## rhombohedral MoNb3S8 in R3m
PBE+D3(BJ) results
volume of the unit cell (hexagonal axes): 649.6 Å³
number of atoms in the cell: 36

## monoclinic SbOCl2Br in C2/m
rVV10 results
volume of the unit cell: 481.4 Å³
number of atoms in the cell: 20